DFT results

Within PBE, the barium uranium telluride BaU2Te4 (Cmcm) is found to have a maximum atomic magnetic moment μ_max of 2.61 μ_B, a magnetization of 0.27 T, a magnitude of the spin polarization at the Fermi level of 94 % and an E(lowest non-FM order) − E(FM) of 19 meV per magnetic atom. Within r2SCAN+rVV10, the manganese indium chloride MnInCl3 (R-3) is found to have a maximum atomic magnetic moment μ_max of 4.43 μ_B, a magnetization of 0.00 T and an E(lowest non-FM order) − E(FM) of -1 meV per magnetic atom. the silver tin fluoride AgSnF8 (Cc) was studied in r²SCAN, where its maximum atomic magnetic moment μ_max equals 0.36 μ_B, its magnetization equals 0.00 T and its E(lowest non-FM order) − E(FM) equals -1.9 meV per magnetic atom. Within r²SCAN, the titanium iron cobalt germanide TiFeCo4Ge2 (P4/mmm) is found to have a maximum atomic magnetic moment μ_max of 3.12 μ_B, a magnetization of 0.98 T, a magnitude of the spin polarization at the Fermi level of 100 % and an E(lowest non-FM order) − E(FM) of 11 meV per magnetic atom.